Simulation summary

monoclinic PtPdS4 (P2_1/c, monoclinic); rVV10; unit-cell volume: 244.4 Å³; number of atoms in the cell: 12